DFT results

At the r2SCAN+rVV10 level, LiAl5 (P6/mmm) shows an E_f of 0.1 eV per atom.

According to r2SCAN+rVV10 shifted to the HSE06 gap, Ba2FeS5Sb (No. 62) has an index of refraction for a-polarized light (589 nm) of 2.72, an index of refraction for b-polarized light (589 nm) of 2.74 and a real part of the refractive index for E ∥ c at 589 nm of 2.75.

According to HSE06, TlCrSn2Cl8 (P-1) has a calculated Eg^dir of 2.95 eV and a calculated Eg (with SOC) of 2.84 eV.

At the r2SCAN+rVV10 with HSE06 band edges level, a selenium-for-tellurium substitution in K2Te3 (No. 62) (Wyckoff position 4c at (0.02, 0.25, 0.7), growth conditions giving the defect its lowest formation energy) shows a defect formation enthalpy with the Fermi energy at midgap of 0.10 eV.

At the r2SCAN level, CuLaPt (No. 187) shows a ⟨q_Bader⟩(La) of 1.62 e, a ⟨q_Bader⟩(Pt) of -1.35 e and a ⟨q_Bader⟩(Cu) of -0.28 e.

According to r2SCAN+rVV10, Bi2ClS4Y (No. 12) has an electron effective mass m* (in-plane) of 0.24 m_e, an electron density-of-states effective mass of 0.30 m_e, a Nc at 300 K of 4.1e+18 per cm³, an E_CB2 − E_CB1 of 0.69 eV, a hole mass of 1.0 m_e and an in-plane effective mass of holes of 0.79 m_e.

At the r2SCAN level, Au2LaSr (No. 123) shows a ρλ product along the least favorable axis of 14.0 ×10⁻¹⁶ Ω m².

According to HSE06, an indium-for-gold substitution (site 1 of 2) in AgAu3 (No. 139) (1 in every 24 substituted) has a substitutional energy of -0.6 eV.

At the r2SCAN level, kyawthuite (BiSbO4) (C2/c) shows a Bi phonon band center of 100 cm^-1, a Sb phonon band center of 231 cm^-1 and an O phonon band center of 428 cm^-1.

According to r2SCAN with HSE06 band edges, a phosphorus-for-silicon substitution in CaO5Si2 (No. 2) (2i site at (0.37, 0.3, 0.93)) has a (-1/+1) thermodynamic transition level above the valence band edge of 5.29 eV and a (-1/+1) thermodynamic transition level below the conduction band edge of 1.65 eV.

According to r2SCAN+rVV10, a-Zr0.65Ta0.35O2.175 (remark: a learned potential made the glass) has a density of 6.49 g cm⁻³.

At the r2SCAN level, the a-Mg0.7Al0.3O1.15–GaSb interface (remark: a learned potential made the glass; this method failed its lab check) shows a mass density of the insulator of 2.891 g cm⁻³ and an optical dielectric constant of the insulator of 2.761.

At the r2SCAN level, Ga4Ni3Y (No. 123) shows a G-modulus of 38.8 GPa, an elastic modulus of 105 GPa, a transverse contraction ratio of 0.36, a density of 7.26 g cm⁻³, an inverse volume compressibility of 121 GPa and an AU of 0.39.

At the r2SCAN level, Au2Cs2ORb4 (No. 139) shows an unscreened Drude ħω_p of 2.22 eV, a lowest plasmon energy of 1.81 eV, an above-plasmon transparency window width of 0.67 eV, a solar absorptance of an opaque sample of 67 %, a fraction of daylight transmitted by a 10-nm-thick film of 95 % and a hyperbolic bandwidth of 0.00 eV.

According to r2SCAN+rVV10 and HSE06, C6H12MnN8O4 (No. 2) has an ε∞ of 3.05, a lattice contribution to the static dielectric constant of 1.57, a refractive index n of 1.75, a n_max − n_min of 0.355, a reflectivity below the band gap of 0.074 and an electronic polarisability of 28.7 Å³ per formula unit.

According to r2SCAN, MoN6Zr3 (No. 36) has an E_f of -1.4 eV per atom.

According to r2SCAN, Ba2Ge4MgPt3 (No. 115) has a Ba-5d N(EF) per eV per Ba atom of 0.46, a Pt-5d N(EF) per eV per Pt atom of 0.33, a Ge-4s N(EF) per eV per Ge atom of 0.047 and a Ge-4p N(EF) per eV per Ge atom of 0.58.

At the HSE06 level, BaLa2CoO5 (Immm) shows a calculated Eg^dir of 3.08 eV.

At the r2SCAN+rVV10 with HSE06 band edges level, Tl2O(0001) on a BaMg2As2(0001) substrate shows a valence-band offset (film minus the substrate) of -0.766 eV and a conduction-band offset (film minus the substrate) of -1.38 eV.

At the r2SCAN+rVV10 level, Mn2GeSe4 (I-4) shows a bulk modulus divided by modulus of rigidity of 2.17, a P-wave velocity VP of 3.63 km s⁻¹, a transverse elastic wave velocity vt of 1.94 km s⁻¹, a Debye sound velocity vD of 2.16 km s⁻¹, a ΘD of 221 K and a lower limit of lattice thermal conductivity of 0.49 W/(m·K).

At the r2SCAN+rVV10 level, As2Rb2Si (No. 72) shows a mean force-constant self-term for Rb of 29 N/m, a mean force-constant self-term for Si of 195 N/m and a mean force-constant self-term for As of 119 N/m.

According to r2SCAN, the 237Np Mössbauer spectrum of K2InNpBr6 (P21/c) has an isomer shift (IS) at the Np site relative to NpAl2 of 29 mm/s.

According to PBEsol, Ga2Ti2W (No. 127) has an E_f of -0.3 eV per atom.

According to HSE06, BiInMgO6Zn (No. 146) has a calculated Eg of 2.2 eV.